DFT results

Formula & Space group & Case & Theory & Remark & Result \\
\hline
half-Heusler LiAlGe & - & electron trapped by its own lattice distortion & r2SCAN meta-GGA & no self-trapped carrier was found & polaron stabilization energy 0.00 eV \\
Cs3Ag3Sb2 & R-3m & - & r²SCAN+rVV10 & - & rigidity modulus 7.8 GPa; elastic modulus 20.6 GPa; ν 0.33; calculated density 5.54 g/cc; K 19.8 GPa; universal anisotropic index 2.1 \\
SrInIrO6 & P-31c & - & r2SCAN meta-GGA & - & strontium electric field gradient (V_zz) -0.93 ×10²¹ V/m²; EFG asymmetry (Sr) 0.01; absolute value of eQV_zz/h at the strontium nucleus 6.86 MHz; frequency of the uppermost Sr NQR line 1.14 MHz; indium electric field gradient (V_zz) 5.92 ×10²¹ V/m²; EFG asymmetry (In) 0.00 \\
amorphous Zr61Al39 oxide & - & - & r²SCAN+rVV10 & a learned potential made the glass & vibrational specific heat (harmonic, T = 500 K) 0.642 J g⁻¹ K⁻¹; vibrational specific heat (harmonic, T = 600 K) 0.668 J g⁻¹ K⁻¹ \\
Y2SnGe2 & Cmmm & - & r2SCAN meta-GGA & - & ρλ product along the least favorable axis 20.7 ×10⁻¹⁶ Ω m² \\
SnGeVO6 & P42nm & - & r²SCAN+U & - & vanadium electric field gradient (V_zz) 8.95 ×10²¹ V/m²; EFG asymmetry (V) 0.21; absolute value of eQV_zz/h at the vanadium nucleus 11.3 MHz; frequency of the uppermost V NQR line 2.40 MHz \\
zinc tungsten oxide (ZnWO4) & P2/c & - & vdW-DF-C09 & - & calculated largest E_g near the Fermi energy 2.895 eV; calculated energy separation between the highest filled and lowest empty states 2.895 eV \\
C5H4MnN2O5 & P2_1 & - & r²SCAN+rVV10 and HSE06 & - & 46 component of the elastic stiffness tensor in Voigt notation -0.1 GPa \\
EuZn2Sb2 & P-3m1 & - & r²SCAN+rVV10 & - & formation energy from the elements -0.59 eV per atom \\
Co2CrO5 & C2/c & - & r²SCAN+U & - & 11 component of the elastic stiffness tensor in Voigt notation 345 GPa; 12 component of the elastic stiffness tensor in Voigt notation 124 GPa; 13 component of the elastic stiffness tensor in Voigt notation 126 GPa; 22 component of the elastic stiffness tensor in Voigt notation 426 GPa; 23 component of the elastic stiffness tensor in Voigt notation 125 GPa; 33 component of the elastic stiffness tensor in Voigt notation 415 GPa \\
Cs2LiScCl6 & R-3m & - & r²SCAN+rVV10 & - & lithium electric field gradient (V_zz) 0.019 ×10²¹ V/m²; EFG asymmetry (Li) 0.00; absolute value of eQV_zz/h at the lithium nucleus 0.019 MHz; frequency of the uppermost Li NQR line 0.009 MHz \\
ordered ZrS0.4Se1.6 & C2/m & neutral Se vacancy (site 4 of 4), 30-atom host supercell & r²SCAN+D3(BJ) & - & mean outward NN displacement Δr around the defect 0.363 Å; displacement d_max of the most displaced host atom 0.407 Å \\
RbSbP2S6 & P21 & - & HSE06 hybrid DFT & - & calculated minimum vertical gap between the valence and conduction bands 3.13 eV; calculated E_g^SOC 3.07 eV; calculated E_g^dir (with SOC) 3.09 eV \\
Ag2AuGe & C2/c & - & r2SCAN meta-GGA & - & absorption cross section per unit volume of a small sphere in water from 400 to 700 nm 17 μm²/μm³; absorption cross section per unit volume of a small sphere in water from 700 to 1350 nm 3.1 μm²/μm³ \\
Zr3GaC & Cmcm & - & r2SCAN meta-GGA & - & d_NN(Zr–C) 2.30 Å; d_NN(Zr–Ga) 2.85 Å \\
Y4Ti3O12 & P-1 & electron transport & HSE06 with spin–orbit coupling & The electrons are so heavy that they may hop rather than move in bands, which the calculation assumes & Seebeck coefficient at 300 K and a carrier concentration of 1e+18 cm⁻³ -717 μV K⁻¹; Seebeck coefficient at 300 K and a carrier concentration of 1e+19 cm⁻³ -518 μV K⁻¹; Seebeck coefficient at 300 K and a carrier concentration of 1e+20 cm⁻³ -319 μV K⁻¹; Seebeck coefficient at 300 K and a carrier concentration of 1e+21 cm⁻³ -110 μV K⁻¹ \\
silver monoiodide (AgI) & P-3m1 & - & rVV10 & - & lowest ω_opt(Γ) (< 0 if imaginary) 31.88 cm-1 \\
CaAl2Si2-type BaCd2As2 & P-3m1 & - & r²SCAN with spin–orbit coupling & The undoped crystal's own electrons and holes change the coefficient by 10 μV/K or more up to 10¹⁹ per cm³ at 900 K, and the second set's often at heavier doping and lower temperature too. Those values hang on the gap, and on giving electrons and holes the same relaxation time. r2SCAN usually makes a gap too narrow. HSE06 gives these bands a gap of 0.88 eV & intrinsic Seebeck coefficient along the a axis at 600 K -413 μV K⁻¹; intrinsic Seebeck coefficient along the a axis at 900 K -293 μV K⁻¹; intrinsic Seebeck coefficient along the c axis at 600 K 656 μV K⁻¹; intrinsic Seebeck coefficient along the c axis at 900 K 426 μV K⁻¹ \\
BaCaNiF7 & P2_1/c & - & r²SCAN+U & - & magnetic moment per atom 0.00 μB/atom \\
Fe2MnGa & I4/mmm & (110) surface & r2SCAN meta-GGA & - & electron work function 3.99 eV \\
Ag3MnBr7 & Cm & - & HSE06 hybrid DFT & - & calculated E_g (one spin channel) 3.74 eV \\
BaY2SnOS & P4/nmm & - & r²SCAN+rVV10 & - & calculated density 5.28 g/cc; formation energy with respect to competing phases 45 meV per atom; atomisation energy per atom 5.62 eV per atom; Fermi-level density of states 0.11 per eV per atom \\
CdZn3Se4 & P-43m & ion: Ag, by: interstitial, directions: 1 & a search for hops corrected in HSE06 (with a learned potential, which alone relaxed some or all structures) & - & silver interstitial migration energy along the most favorable pathway (HSE06) 0.28 eV \\
Mg5CdS6 & C2/m & (010) facet, 5.5 Å thick & r2SCAN meta-GGA & - & surface ionisation energy 4.57 eV \\